low cristobalite (SiO$_2$), partner: Ag(001) by r2SCAN+rVV10 -> DFT (r2SCAN+rVV10) work of adhesion to the silver (001) surface 1.59 J m⁻², ratio of work of adhesion to work of cohesion for the interface with Ag(001) (DFT, r2SCAN+rVV10) 0.62, interfacial energy γ with the silver (001) surface calculated using r2SCAN+rVV10 2.07 J m⁻²